First-principles data

Si2BP (space group I-42d), at 300 K; r2SCAN meta-GGA; cubic forces at classical thermal displacements percent of harmonic: 13; four phonon percent of heat carrying phonons scattering: 4; tunnelling percent of conductivity: 0.00
AlSr₂O₃F (space group P4/nmm, tetragonal), at 300 K; r2SCAN meta-GGA; cubic forces at classical thermal displacements percent of harmonic: 14; four phonon percent of heat carrying phonons scattering: 9; tunnelling percent of conductivity: 6
Co4MnS8 (space group C2/m), at 300 K; r2SCAN meta-GGA; cubic forces at classical thermal displacements percent of harmonic: 17; four phonon percent of heat carrying phonons scattering: 4; tunnelling percent of conductivity: 2
delta-tungsten trioxide, at 600 K; r2SCAN meta-GGA; cubic forces at classical thermal displacements percent of harmonic: 18; four phonon percent of heat carrying phonons scattering: 13; tunnelling percent of conductivity: 26
AlGeTe (space group R3̄m, rhombohedral), at 300 K; r2SCAN+rVV10; cubic forces at classical thermal displacements percent of harmonic: 16; four phonon percent of heat carrying phonons scattering: 10; tunnelling percent of conductivity: 0.00
Ti₂FeMnO₆ (space group P1, triclinic), at 300 K; r2SCAN+U; cubic forces at classical thermal displacements percent of harmonic: 16; four phonon percent of heat carrying phonons scattering: 5; tunnelling percent of conductivity: 7
CuFe2Rh3S8 (space group R3m), at 300 K; r2SCAN meta-GGA; cubic forces at classical thermal displacements percent of harmonic: 17; four phonon percent of heat carrying phonons scattering: 5; tunnelling percent of conductivity: 1
Bi₂Sr₅O₂ (space group P4/mmm, tetragonal), at 300 K; r2SCAN+rVV10; cubic forces at classical thermal displacements percent of harmonic: 17; four phonon percent of heat carrying phonons scattering: 8; tunnelling percent of conductivity: 6
MnAl2Se2S2 (space group C2), at 300 K; r2SCAN meta-GGA; cubic forces at classical thermal displacements percent of harmonic: 19; four phonon percent of heat carrying phonons scattering: 9; tunnelling percent of conductivity: 1
lanthanum yttrium sulfide (space group Pnma, orthorhombic), at 600 K; r2SCAN meta-GGA; cubic forces at classical thermal displacements percent of harmonic: 22; four phonon percent of heat carrying phonons scattering: 10; tunnelling percent of conductivity: 20
T2-MgAl2C2 (space group P-3m1), at 300 K; r2SCAN meta-GGA; cubic forces at classical thermal displacements percent of harmonic: 13; four phonon percent of heat carrying phonons scattering: 8; tunnelling percent of conductivity: 2
botallackite (copper oxychloride), at 300 K; r2SCAN+rVV10; cubic forces at classical thermal displacements percent of harmonic: 19
La2S3 (space group Pnma), at 600 K; r2SCAN+rVV10; cubic forces at classical thermal displacements percent of harmonic: 22; four phonon percent of heat carrying phonons scattering: 8; tunnelling percent of conductivity: 17
Ge2SeS (space group P21/m), at 300 K; r2SCAN+rVV10; cubic forces at classical thermal displacements percent of harmonic: 19; four phonon percent of heat carrying phonons scattering: 10; tunnelling percent of conductivity: 2
Al₄CdO₇ (space group C2/c, monoclinic), at 600 K; r2SCAN meta-GGA; cubic forces at classical thermal displacements percent of harmonic: 20; four phonon percent of heat carrying phonons scattering: 10; tunnelling percent of conductivity: 20
gamma-Y2Si2O7 (space group P21/c), at 600 K; r2SCAN meta-GGA; cubic forces at classical thermal displacements percent of harmonic: 19; four phonon percent of heat carrying phonons scattering: 19; tunnelling percent of conductivity: 20